* In6IrO12 (space group R-3), neutral iridium vacancy, under iridium-rich conditions: DFT-r2SCAN unrelaxed E_form 11.93 eV, ΔM_tot 5 Bohr magnetons
* AgScP2O7 (space group P2_1/c): r2SCAN shifted to the HSE06 gap energy at which direct absorption first reaches 1 per micrometre 5.97 eV, calculated excess of the optical onset over the energy gap 0.67 eV, energy at which direct absorption first reaches 10 per micrometre 6.53 eV, direct contribution to the absorption coefficient at 589 nm 0.00 per μm, ideal PCE at 0.5 μm absorber thickness (direct transitions only) 0.0 %
* UNBr (space group P4/nmm): r2SCAN+rVV10 energy above the convex hull 0.0 meV per atom, cohesive energy 5.93 eV per atom, density 9.21 g/cm3, formation energy per atom including spin-orbit coupling -1.839 eV per atom
* La4ThSbTe4 (100) (space group I4/m): r2SCAN+rVV10 E_surf 0.79 J/m^2
* Ga8SiO14 (013) (space group Pmc2_1): DFT-r2SCAN (remark: perhaps lowered by a distortion) E_surf 1.14 J/m^2
* NdGa2 (10-11) [P6/mmm]/ZnCN2 (100) [I-42d] interface: r2SCAN+rVV10 (remark: this method failed a lab check: work of separation) W_sep 0.812 J/m^2
* Ni2CuAl (space group P4/mmm): DFT-r2SCAN real permittivity ε′ at 633 nm -9.0, ε″(633 nm) 18
* Ba(BrO3)2·H2O (space group C2/c): DFT-r2SCAN isochoric specific heat capacity (298 K) 0.516 J/g·K